compound & space group & method & remark & result \\
\hline
SrZn5 & P6/mmm & PBEsol & - & volume of the conventional unit cell 106.5 Å³; number of formula units Z 1; volume per atom 17.75 Å³ \\
In₂AlN₃ & Cmc2₁ & r2SCAN & - & conventional cell volume 326.2 Å³; number of formula units Z 4 \\
Sc4IrAu & P4/mmm & r2SCAN & doubtful & unit-cell volume (6 atoms) 125.2 Å³; volume per atom 20.86 Å³ \\
La₄Ag₃AuTe₈ & P1 & r2SCAN & - & cell volume 484.5 Å³; number of atoms in the cell 16 \\
Eu3Y(PO4)4 & Cm & r2SCAN & - & unit cell volume 599.0 Å³; number of atoms in the cell 48 \\
Ba₂EuSbO₆ & Fm3̄m & BLYP & - & unit-cell volume 655.6 Å³; number of formula units Z 4 \\
Ti2MnFePt2Al2 & P-4m2 & LDA & - & unit cell volume (8 atoms) 104.9 Å³ \\
ZrGe & Cmcm & PBEsol & - & unit-cell volume (8 atoms) 166.4 Å³ \\